[SCAN] 3R-silver indium oxide, under biaxial strain of +0.5% in the (0001) plane: energy difference ΔE with respect to the unstrained lattice = 0.141 meV/atom, average of the two in-plane principal stresses (tension taken as positive) = 1.042 GPa
[r2SCAN+rVV10] layered perovskite LiYTiO4 (P-421m): calculated density = 4.36 g/cm³, decomposition energy (negative if stable) = 28 meV/atom, cohesive energy Ec = 6.57 eV atom⁻¹
[r2SCAN+rVV10] Ba2TeF2 (I4/mmm): theoretical band gap = 2.68 eV
[r2SCAN+D3(BJ)] Ga4Te3S (P1), zinc substitutional on gallium (ZnGa) (site 4 of 4), sublattice concentration 1/16: substitution energy E_sub = 0.66 eV